Calculated properties

vdW-DF predicts that a monoclinic La6Te3SeS2(010) slab in #12 (slab thickness = 6.4 Å) (remark: doubtful: it includes the strain energy of another functional's geometry) has a surface energy σ of 0.89 J m⁻².
DFT (r2SCAN) predicts that a monoclinic Ti5Rh6Ge(001) slab in #10 has a surface energy σ of 1.67 J m⁻².
DFT (r2SCAN) predicts that a cubic Dy4MgCo(110) slab in #216 (treated as non-magnetic) has a surface energy σ of 1.16 J m⁻².
DFT (r2SCAN) predicts that a trigonal V4Pt2CN(10-10) slab in #164 has a surface energy σ of 2.14 J m⁻².
DFT (LDA) gives a hexagonal ScAuGe(11-23) slab in #186 a surface energy σ of 1.58 J m⁻².
DFT (r2SCAN) gives the (111) surface of Bi2WO6 in Pca21 a surface energy σ of 0.67 J m⁻².
AM05 predicts that a tetragonal Hf3Se(110) slab in #82 (slab thickness = 15.3 Å) (remark: doubtful: it includes the strain energy of another functional's geometry) has a surface energy σ of 1.73 J m⁻².
DFT (LDA) predicts that a monoclinic Na2CN2(100) slab in #12 (slab thickness = 14.2 Å) (remark: doubtful: it includes the strain energy of another functional's geometry) has a surface energy σ of 0.73 J m⁻².
DFT (r2SCAN) predicts that the (110) surface of ZnBe3Te4 in P-43m has a surface energy σ of 0.39 J m⁻².
DFT (r2SCAN) gives an orthorhombic YNiSi(001) slab in #62 (terminated by Y over NiSi) a surface energy σ of 1.83 J m⁻².
MACE-MPA-0 (machine-learned potential) gives a monoclinic Hf2NiGe2(001) slab in #12 (slab thickness = 8.5 Å) a surface energy σ of 1.59 J m⁻².
DFT (r2SCAN) predicts that a rhombohedral ZnSn(BO3)2(10-14) slab in #148 has a surface energy σ of 0.97 J m⁻².
DFT (r2SCAN) predicts that a trigonal CoNi2Si6(10-11) slab in #164 (treated as non-magnetic) has a surface energy σ of 1.36 J m⁻².
hybrid DFT (HSE06) gives a tetragonal CoCu2Al2(110) slab in #107 (slab thickness = 6.3 Å) (remark: doubtful: it includes the strain energy of another functional's geometry) a surface energy σ of 1.08 J m⁻².
DFT (r2SCAN) gives a tetragonal Cd2SiS4(112) slab in #82 a surface energy σ of 0.54 J m⁻².
DFT (r2SCAN) predicts that a hexagonal Gd3CoAl3Si2(10-10) slab in #189 has a surface energy σ of 1.37 J m⁻².